Computed values

Task: estimate the DFT-r2SCAN result for Ta5Nb4Sn2 [P-1].
Answer: principal EFG component Vzz at the Sn site 15.8 ×10²¹ V/m² and tin electric field gradient (EFG) asymmetry parameter 0.61

Task: estimate the DFT-r2SCAN result for HfVO4F [C2/m].
Answer: principal EFG component Vzz at the Hf site 21.7 ×10²¹ V/m², hafnium electric field gradient (EFG) asymmetry parameter 0.33, magnitude of e²qQ/h at the Hf site 1767 MHz, highest zero-field quadrupole resonance frequency of the Hf nuclei 375 MHz, principal EFG component Vzz at the V site 5.52 ×10²¹ V/m² and vanadium electric field gradient (EFG) asymmetry parameter 0.76